{"formula": "SrTiIrO6", "sg": "P312", "case": "at T = 600 K", "xc": "r2SCAN", "lattice contribution to the thermal conductivity along a within one grain of size 100 nm [W/m·K]": 2.0, "grain-interior phonon thermal conductivity parallel to b at 100 nm grain size [W/m·K]": 2.0, "single-grain lattice thermal conductivity κ_l (c axis, 100 nm grain) [W/m·K]": 1.1}